DFT results

Calculations on Co2Y3La (C2/m) with r2SCAN yield a Co 3d orbital occupancy per atom of 7.9 and an occupied Co 3d band centre relative to EF of -1.97 eV. Calculations on Ca2CuO2Br2 (I4/mmm) with r²SCAN+rVV10 yield a shear elastic modulus of 31.9 GPa, a tensile modulus of 77.5 GPa, a ν of 0.22, a volumetric mass density of 4.38 g cm⁻³, a bulk modulus under hydrostatic loading of 28.1 GPa and a universal anisotropy factor AU of 3.7. Calculations on MgCo2S4 (Fd-3m) with r2SCAN yield a minimum cobalt–sulfur bond distance d_min of 2.28 Å and a minimum magnesium–sulfur bond distance d_min of 2.41 Å. Calculations on Pt6MnHf (P4/mmm) with r2SCAN yield a magnitude of ms(Mn) with SOC of 4.17 Bohr magnetons and a net spin moment μS from a spin-orbit calculation of 4.96 μB per formula unit. With r²SCAN+rVV10, we obtain for amorphous antimony-tellurium-sulfur (7 at.% Sb, 79 at.% Te and 14 at.% S) (remark: a learned potential made the glass) a specific mass of 5.46 g cm⁻³. Calculations on Al2Ga3Zn3 (P-1) with r2SCAN yield a plasma frequency ωp of 9.25 eV, a root mean square (RMS) electron velocity on the Fermi surface of 13.0 ×10⁵ m/s, a ρλ of 7.87 ×10⁻¹⁶ Ω m², a minimum plasma energy ħω_p of 8.34 eV, a maximum plasma frequency of 10.23 eV and a product of bulk resistivity and mean free path (ρ0λ) along the optimal axis of 6.66 ×10⁻¹⁶ Ω m². With r²SCAN with HSE06 band edges, we obtain for Rh vacancy in NbRhGe (F-43m) a number of unpaired electrons in the +1 charge state of 0.00 and a number of unpaired electrons in the 0 charge state of 1. With r2SCAN, we obtain for Pt3LaSi (I4mm) a DOS(EF) of 0.55 per eV per atom. Calculations on the 119Sn Mössbauer spectrum of Na2FeSnP3O12 (C2) with r2SCAN yield a Sn isomer shift relative to CaSnO3 or SnO2 of -0.29 mm/s, a Mössbauer quadrupole splitting of tin of -0.10 mm/s, an electric field gradient (EFG) Vzz at tin nuclei of 1.05 ×10²¹ V/m² and an EFG asymmetry parameter η at the Sn site of 0.81. With r²SCAN with HSE06 band edges, we obtain for Cl replacing O (Cl_O) in YP5O14 (C2/c) (site 8f at 0.08 0.07 0.09) a zero-phonon line (ZPL) for electron capture at q = 0 of 3.87 eV, a relaxation energy for electron capture in charge state 0 of 2.83 eV, a mean phonon energy Eph for capture of an electron by the 0 charge state of 56 meV, a lower bound to the Huang-Rhys S factor for electron capture at a centre in charge state 0 of 50.7 and a classical CC-diagram barrier to nonradiative electron trapping by a defect of charge 0 of 0.10 eV. Calculations on PtGeSe4 (C2/m) with r²SCAN+rVV10 yield a vibrational free energy F_vib at T = 50 K of 30 meV/atom, a vibrational free energy F_vib at T = 100 K of 26 meV/atom, a vibrational free energy F_vib at T = 200 K of 7 meV/atom, a vibrational free energy F_vib at T = 298 K of -23 meV/atom, a vibrational free energy F_vib at T = 600 K of -157 meV/atom and a vibrational free energy F_vib at T = 1000 K of -395 meV/atom. With r2SCAN, we obtain for σ-AlTa2 a mean Ta Bader volume of 18.4 Å^3 and a mean Al Bader volume of 14.1 Å^3. With LDA, we obtain for CdCu2SiS2Se2 (Fmm2) a heat of formation of -0.5 eV atom⁻¹. Calculations on the (3 3 -1) face of ZnHg2Te3 (Cc) with r²SCAN+rVV10 yield a surface formation energy of 0.3 J/m². With r²SCAN + SOC, we obtain for Sr2MgO6H6 (P2_1/c) a valence-band spin splitting of 0.00 meV, a valence-band spin-splitting coefficient α of 0.00 eV Å, a conduction-band spin splitting of 0.00 meV and a spin-splitting parameter α of the conduction band of 0.00 eV Å. With r2SCAN, we obtain for Au3Ag2Ca2 (C2/m) a shear elastic modulus of 23.7 GPa, a tensile modulus of 64.2 GPa, a ν of 0.35, a volumetric mass density of 9.74 g cm⁻³, a bulk modulus under hydrostatic loading of 72.8 GPa and a universal anisotropy factor AU of 0.29.